When NbC [F-43m] is calculated with PET-OMat-S (machine-learned potential), the unit cell volume (8 atoms) is 115.0 Å³.
When hexagonal MoP is calculated with HSE12s, the volume of the unit cell (2 atoms) is 27.94 Å³.
We ran r2SCAN on tetragonal Mn$_{6}$Ir$_{2}$Au$_{2}$Al [I4/mmm, No. 139] and found that its conventional cell volume is 321.9 Å³ and its number of formula units Z is 2.
When Ba₃TiMoO₈ [No. 160] is calculated with PBE, the unit cell volume (hexagonal axes) is 689.1 Å³, the number of atoms in the cell is 39 and the volume per atom is 17.67 Å³.